First-principles data

Compound, Symmetry, Method, Result
Sr2AlO3F, P4/nmm, r2SCAN, electron occupation of the 3p subshell per aluminum atom 0.7; centre of gravity of the occupied Al 3p states with respect to the top of the valence band -4.05 eV; electron occupation of the 2p subshell per oxygen atom 5.3; centre of gravity of the occupied O 2p states with respect to the top of the valence band -2.43 eV; electron occupation of the 2p subshell per fluorine atom 5.8; centre of gravity of the occupied F 2p states with respect to the top of the valence band -4.93 eV
Zn2Ge3O8, No. 12, r2SCAN, electron occupation of the 3d subshell per zinc atom 9.9; centre of gravity of the occupied Zn 3d states with respect to the top of the valence band -4.26 eV; electron occupation of the 4s subshell per germanium atom 0.6; centre of gravity of the occupied Ge 4s states with respect to the top of the valence band -7.93 eV; electron occupation of the 4p subshell per germanium atom 0.9; centre of gravity of the occupied Ge 4p states with respect to the top of the valence band -4.84 eV